## C11H10O2 (space group P21)
r²SCAN+rVV10 results
mean Bader basin volume V_Bader of C: 10.1 Å^3
mean Bader basin volume V_Bader of H: 6.1 Å^3
mean Bader basin volume V_Bader of O: 14.8 Å^3

## ordered In0.75Al0.25Sb (space group I-42m), aluminum-on-indium antisite, site 4d at 0 0.5 0.25, in the growth that favours it most
r²SCAN+rVV10 with HSE06 band edges results
midgap formation energy: 0.05 eV

## ZnTe, missing tellurium atom
r²SCAN+rVV10 with HSE06 band edges results
(+2/0) level relative to the valence band maximum: 0.82 eV
(+2/0) level's depth below the conduction band minimum: 1.50 eV

## GaSiPS (space group P3m1)
r²SCAN+rVV10 results
highest phonon frequency ω_max: 497 cm⁻¹
frequency of the highest longitudinal optical (LO) mode at the Γ point: 495 cm⁻¹
DOS-weighted average phonon frequency ωav: 272 cm⁻¹
Debye temperature θD from the average phonon frequency: 523 K
widest phononic band gap: 41 cm⁻¹
vibrational energy at 0 K: 50.7 meV atom⁻¹

## SrCo(AsO4)(OH) (space group P212121)
r²SCAN+U shifted to the HSE06 gap results
RI at 589 nm (along a): 1.82
refractive index at 589 nm for light polarized along b: 1.81
c-axis refractive index at 589 nm: 1.82

## CrRh5Pt6 (space group Immm)
r²SCAN results
electric field gradient Vzz at Cr: -0.25 ×10²¹ V/m²
absolute value of eQV_zz/h at the chromium nucleus: 0.923 MHz
maximum chromium nuclear quadrupole resonance (NQR) frequency: 0.463 MHz

## ordered In0.75Ga0.25N (space group Cm)
HSE results
hole Fermi surface complexity factor (HSE06): 1.1
HSE06 hole effective mass along the lightest direction: 0.71 m₀
HSE06 hole effective mass along the heaviest direction: 2.16 m₀
minimum same-k energy spacing between the topmost valence band and the next near the valence band maximum in HSE06: 0.02 eV
assured Nv*K* for holes (HSE06): 1.1
assured HSE06 hole DOS effective mass: 1.30 m₀

## AuInBi (space group P63mc)
MS-B86bl results
heat of formation: -0.10 eV per atom

## MnCu3 (space group Pm-3m), (111) face, top layer MnCu3, then MnCu3
r²SCAN results
WF: 4.57 eV

## Im-3m Ir3Ge7(100) on I41/amd Mo2N(001)
r²SCAN+rVV10 results
separation work: 2.76 J m-2
closest atomic contact across the interface: 2.60 angstrom

## C4H13GaN2 (space group P-1)
r²SCAN+rVV10 results
energy above the ground-state hull: 174 meV atom⁻¹
E_coh: 3.82 eV per atom
D_calc: 1.52 g/cm^3

## smithite (AgAsS2) (space group C2/c)
r²SCAN results
electron effective mass: 1.60 m₀

## VGa (space group P4/mmm)
r²SCAN results
D_calc: 6.98 g/cm^3
E_coh: 4.06 eV per atom
Fermi-level density of states: 0.504 per eV per atom

## Hf2Ru5SiB2 (space group P4/mbm)
r²SCAN results
Hf-5d N(EF) per eV per Hf atom: 0.28
Ru-4d N(EF) per eV per Ru atom: 0.48
Si-3p N(EF) per eV per Si atom: 0.11
B-2p N(EF) per eV per B atom: 0.071

## Li3MnO4 (space group Pmn21)
r²SCAN+U and HSE06 results
band center of the strongest IR absorption: 388 cm⁻¹
maximum IR mode intensity: 734 km/mol
total infrared intensity: 4493 km/mol
frequency of the highest polar LO mode: 893 cm⁻¹

## K3DyY2S6 (space group C2/m)
r²SCAN+rVV10 results
electron effective mass mn* (density of states): 1.4 m₀
effective density of states in the conduction band at 300 K: 4.2e+19 cm⁻³
energy difference between the first and second conduction bands: 0.47 eV
effective mass (holes): 0.90 m₀
effective hole mass for density of states calculations: 1.7 m₀
Nv at 300 K: 5.5e+19 cm⁻³

## LaScAgAl (space group F-43m)
r²SCAN results
D(EF): 0.81 per eV per atom

## TiW (space group Fd-3m)
r²SCAN results
square root of the per-axis mean-square displacement (MSD) of Ti at 298 K: 0.075 angstrom
square root of the per-axis mean-square displacement (MSD) of W at 298 K: 0.064 angstrom

## α-TeO2 (space group P41212), substitutional lithium on the tellurium site, 12.5% Li
HSE results
theoretical largest energy gap near the Fermi level: 1.006 eV
theoretical ε(lowest unoccupied) − ε(highest occupied): 0.000 eV
measured: undoped TeO2 (α, P41212): optical gap 3.75 eV

## Sr2Pd3AuAs4 (space group P-4m2)
r²SCAN results
reflectivity (450 nm): 33 %
reflectivity (550 nm): 47 %
reflectivity (633 nm): 57 %
reflectivity (650 nm): 59 %

## Ti10MnSb5 (space group I422)
r²SCAN results
Ti-3d N(EF) per eV per Ti atom: 0.97
Mn-3d N(EF) per eV per Mn atom: 0.65
Sb-5s N(EF) per eV per Sb atom: 0.008
Sb-5p N(EF) per eV per Sb atom: 0.064

## BaCa2I4Br2 (space group C2)
GGA-PBEsol results
harmonic mean of the directional hole effective masses: 1.860 m₀
G_Hill: 5.79 GPa
Young's modulus E in the Hill approximation: 15.80 GPa
highest Gamma-point phonon wavenumber of the calculated cell: 199.6 cm⁻¹
mixing enthalpy with respect to P-31m BaCa2Br6 and P-31m BaCa2I6: 1.076 meV atom⁻¹
polycrystalline Poisson's ratio ν (Hill average): 0.363

## Sc3Rh4Cu (space group R-3m)
r²SCAN results
ε2^inter(3 eV): 12
ε2^inter(5 eV): 15

## Ca4As2S (space group I-42d)
GW (G0W0@r²SCAN) results
theoretical band gap: 2.96 eV

## B3As2Sb (space group P3m1)
GGA-PBEsol results
remark: without LO-TO splitting
highest-frequency Γ mode without LO–TO splitting: 693 cm⁻¹

## Te2O3F3 (space group R-3)
r²SCAN+rVV10 results
nearest-neighbour bond length d(Te–F): 1.86 angstrom
nearest-neighbour bond length d(Te–O): 1.89 angstrom

## La5Ir2Au (space group I4/mcm)
r²SCAN results
La-5d N(EF) per eV per La atom: 1.25
La-4f N(EF) per eV per La atom: 0.13
Ir-5d N(EF) per eV per Ir atom: 0.26
Au-5d N(EF) per eV per Au atom: 0.072

## CaSc2Ga6 (space group P6/mmm)
r²SCAN results
ηQ(Ga): 0.41
absolute value of eQV_zz/h at the gallium nucleus: 19.5 MHz
maximum gallium nuclear quadrupole resonance (NQR) frequency: 10.0 MHz

## Cu3NbSe2S2 (space group Cmm2), holes
HSE06 with spin–orbit coupling results
thermopower S with 1e+18 carriers/cm³ at 600 K: 619 uV/K
thermopower S with 1e+19 carriers/cm³ at 600 K: 424 uV/K
thermopower S with 1e+20 carriers/cm³ at 600 K: 250 uV/K
thermopower S with 1e+21 carriers/cm³ at 600 K: 114 uV/K

## AuAl3In2Se8 (space group P-4)
HLE16 results
harmonic mean of the directional hole effective masses: 1.309 m₀
median optical transition energy: 5.753 eV

## CuMnBr6 (space group C2/m)
r²SCAN with spin–orbit coupling results
copper orbital moment m_orb for the [−0.83 0 1] spin direction: 0.039 Bohr magnetons
manganese orbital moment m_orb for the [−0.83 0 1] spin direction: 0.045 Bohr magnetons
μ_orb of Cu (spins ∥ b): 0.013 Bohr magnetons
μ_orb of Mn (spins ∥ b): 0.046 Bohr magnetons

## CoNiZnGe (space group F-43m)
GGA-PBEsol results
remark: without LO-TO splitting
highest-frequency Γ mode without LO–TO splitting: 234 cm⁻¹